Task: estimate the r2SCAN with HSE06 band edges result for an O-site vacancy in orthorhombic AlZn₂O₂N [Cmc2₁] (remark: further charges may be stable).
Answer: zero-phonon line (ZPL) for electron capture at q = +2 1.74 eV, lattice relaxation energy for electron capture by the +2 charge state 0.96 eV, mean phonon energy ħω for electron capture at q = +2 35 meV, lower limit of the Huang-Rhys parameter for electron capture at q = +2 27.1, classical barrier for electron capture by multiphonon emission at a center of charge +2 0.16 eV and PL band maximum ħω_max for radiative capture of a CBM electron in charge state +2 0.78 eV

Task: estimate the r2SCAN+rVV10 result for triclinic GaFrSeS [P1̄].
Answer: electron mass 10° off the a-axis 0.37 m_e, effective mass mn* for electrons 16° away from [011] 0.61 m_e and effective mass mn* for electrons 7° away from [011̄] 2.6 m_e

Task: estimate the PET-OMat-S (machine-learned potential) result for La2NiLiSn4 [Amm2].
Answer: softest optical mode frequency at q = 0 (negative if unstable) 21.42 cm-1

Task: estimate the r2SCAN+rVV10 result for monoclinic Y₆SbTe₃S₂ [C2/m].
Answer: plasma frequency 3.02 eV, rms electron group velocity at EF 4.73 ×10⁵ m/s, product of electrical resistivity ρ and carrier mean free path λ 27.0 ×10⁻¹⁶ Ω m², lowest plasma frequency ωp 1.99 eV, maximum plasma energy ħω_p 3.50 eV and electrical resistivity times electron mean free path (ρ·λ) for transport along the best axis 21.3 ×10⁻¹⁶ Ω m²

Task: estimate the r2SCAN + SOC result for monoclinic GaScBr₄ [C2/m].
Answer: spin splitting of the valence band 0.00 meV, spin-splitting coefficient αVB 0.00 eV Å, spin-splitting energy ΔE (CB) 0.00 meV and conduction-band spin-splitting coefficient α 0.00 eV Å

Task: estimate the a dielectric-dependent hybrid + SOC result for the SrZr₀.₂₅Hf₀.₇₅O₃/KNbO₃ heterojunction (substrate: KNbO₃(001)).
Answer: valence-band edge of SrZr₀.₂₅Hf₀.₇₅O₃ above that of KNbO₃ -0.407 eV, calculated band gap Eg of SrZr₀.₂₅Hf₀.₇₅O₃ 6.18 eV and calculated band gap Eg of KNbO₃ 2.89 eV

Task: estimate the r2SCAN result for RaPb3F8 [I4/mmm].
Answer: dNN(Pb–F) 2.58 Å and dNN(Ra–F) 2.72 Å

Q: What does r2SCAN give for hexagonal Zn₆LaBa₂ [P6/mmm]?
A: The ρλ figure of merit along the worst transport axis is 16.6 ×10⁻¹⁶ Ω m².

Task: estimate the r2SCAN result for the (10-11) surface of Sc7P3 [P63mc] (ending in Sc over 2 P).
Answer: E_vac − EF 3.22 eV

Q: What does r2SCAN+rVV10 give for tetragonal Bi₂ZrMg [P4/mmm]?
A: The CIE L* is 79, the CIELAB red-green coordinate a* is 1, the CIELAB b* (+ yellow, − blue) is -2 and the chroma in the CIE L*a*b* colour space is 3.

Q: What does r2SCAN + SOC give for negative charge carriers (e⁻) in orthorhombic Zn₂MgS₃ [Imm2]?
A: The thermopower S with 1e+18 carriers/cm³ at 600 K is -394 μV/K, the thermopower S with 1e+19 carriers/cm³ at 600 K is -205 μV/K and the thermopower S with 1e+20 carriers/cm³ at 600 K is -67 μV/K.

Task: estimate the r2SCAN result for tetragonal TaRuPb₂O₆ [P4/mmm] (+2% biaxial strain in (110), no Poisson relaxation).
Answer: near-Fermi-level density of states (DOS, window half-width ≈ 0.2 eV) 0.218 states/eV per atom, near-EF spin polarization -95.63 %, maximum site-projected spin moment 0.763 μB, strain energy 12.51 meV/atom and avg. in-plane stress (+ = tension) 7.762 GPa